HfLa₂SrO₆ (R3̄)
functional: DFT (PBEsol)
cell volume per atom: 15.6 Å³/atom

CuPtRuTa (F4̄3m)
functional: r2SCAN meta-GGA
real part of the relative permittivity at 633 nm: 6.7
imaginary part of the dielectric function at 633 nm: 21